With r2SCAN+rVV10, we obtain for CaZnBi2 (P4/nmm) a unit cell volume of 216.6 Å³, a number of formula units Z of 2 and a volume per atom of 27.07 Å³. With r2SCAN+rVV10, we obtain for Ba3Cu2Ge2O3 (I4/mmm) a unit cell volume of 377.2 Å³ and a number of formula units Z of 2. Calculations on Tl2CrNbCl6 (C2/m) with DFT (r2SCAN) yield a unit cell volume (20 atoms) of 524.2 Å³. With DFT (PBEsol), we obtain for Au7Ag2In2 (C2/m) a unit cell volume (22 atoms) of 411.5 Å³ and a volume per atom of 18.70 Å³. Calculations on Mg2CdSnSe4 (Pmmm) with SevenNet-l3i5 (machine-learned potential) yield a unit cell volume of 187.8 Å³ and a number of formula units Z of 1. Calculations on HfZrP (Pnma) with DFT (r2SCAN) yield a volume of the conventional unit cell (Z = 4) of 221.2 Å³. With r2SCAN+rVV10, we obtain for CuMg2GaSe4 (I-42m) a unit-cell volume of 379.7 Å³, a number of formula units Z of 2 and a volume per atom of 23.73 Å³. Calculations on Sn3SeTe2 (P-3m1) with DFT (PBE) yield a conventional cell volume of 186.7 Å³ and a number of atoms in the cell of 6. Calculations on NaSrTiF6 (P212121) with r2SCAN+U yield a unit cell volume (36 atoms) of 531.4 Å³. With MACE-MPA-0+D3(BJ) (machine-learned potential), we obtain for Sr2OsH6 (Fm-3m) a unit cell volume (Z = 4) of 435.8 Å³. With DFT (r2SCAN), we obtain for K2PdCl4 (P4/mmm) a unit cell volume (Z = 1) of 203.8 Å³. With PBE0, we obtain for CsNaLiAlO3 (Ama2) a unit-cell volume of 406.8 Å³, a number of formula units Z of 4 and a volume per atom of 14.53 Å³. Calculations on NaCa2Fe2O5 (C2) with PBE+U yield a volume of the conventional unit cell of 484.0 Å³ and a number of atoms in the cell of 40. Calculations on CH6ClNO (Pbcm) with r2SCAN+rVV10 yield a cell volume V (40 atoms) of 387.6 Å³. Calculations on Hg3SeTe2 (P63mc) with PET-MAD-S 1.6 (machine-learned potential) yield a cell volume of 403.8 Å³, a number of formula units Z of 2 and a volume per atom of 33.65 Å³. Calculations on BaSrNi4V4O16 (I-4c2) with r2SCAN+U yield a volume of the conventional unit cell of 1254 Å³ and a number of formula units Z of 4. Calculations on Ba6NiAu (P-31c) with MACE-MPA-0 (machine-learned potential) yield a unit cell volume of 816.2 Å³, a number of atoms in the cell of 16 and a volume per atom of 51.01 Å³. With PBE0, we obtain for rock-salt NaCl (Fm-3m) a unit cell volume of 180.3 Å³ and a number of formula units Z of 4. With DFT (r2SCAN), we obtain for W2Be2C3 (R-3m) a unit cell volume (hexagonal axes) of 550.6 Å³ and a number of atoms in the cell of 63. Calculations on Ti2ZrWSi4 (Pm) with PET-OMat-S (machine-learned potential) yield a unit cell volume of 122.6 Å³ and a number of formula units Z of 1. With DFT (r2SCAN), we obtain for Na2CoO3 (Cmme) a unit cell volume (Z = 4) of 378.2 Å³. Calculations on SrPbSO6 (P312) with WC yield a unit cell volume of 122.6 Å³, a number of atoms in the cell of 9 and a volume per atom of 13.62 Å³. With rVV10, we obtain for AlSiTe3 (C2/m) a unit-cell volume (20 atoms) of 601.6 Å³ and a volume per atom of 30.08 Å³. Calculations on Zn3S2Se (Imm2) with SevenNet-0 (machine-learned potential) yield a unit cell volume (12 atoms) of 255.7 Å³. Calculations on B5AsSb4 (R3m) with DFT (PBEsol) yield a unit cell volume (hexagonal axes, Z = 3) of 512.5 Å³. Calculations on VAu5BeSb3 (Pmm2) with r2SCAN+rVV10 yield a cell volume V (Z = 8) of 1558 Å³. Calculations on NiAl2 (C2/m) with DFT (PBEsol) yield a unit cell volume (Z = 4) of 158.5 Å³ and a volume per atom of 13.21 Å³. With DFT (r2SCAN), we obtain for TaNi13Pd2Al4 (P42/m) a volume of the unit cell (Z = 2) of 466.0 Å³. Calculations on Ag2CuAl (P4/mmm) with EAM (force field) (remark: doubtful: it relaxed to a cell whose proportions differ from the given one's by over 8%) yield a conventional cell volume (Z = 1) of 63.19 Å³. Calculations on Hf2CuPdAl2 (C2/m) with DFT (PBEsol) yield a unit cell volume of 191.9 Å³ and a number of formula units Z of 2. With WC, we obtain for In3GaAs4 (Amm2) a cell volume of 453.4 Å³ and a number of formula units Z of 2. Calculations on KO3I (P21/m) with PET-MAD-S 1.6 (machine-learned potential) yield a volume of the unit cell (Z = 2) of 192.3 Å³.